crystal & space group & method & remark & net moment per formula unit [μB] \\
\hline
alpha-CdP$_2$ & - & r²SCAN+rVV10 & - & 0.00 \\
MoIrO$_5$ & I4/mmm & r²SCAN+rVV10 & - & 0.00 \\
Au$_2$Pd$_7$Sc$_3$ & Cmmm & r²SCAN+rVV10 & - & 0.00 \\
InNiCoHf & I$\bar{4}$m2 & HSE06 hybrid DFT & another spin order may be lower & 2.0 \\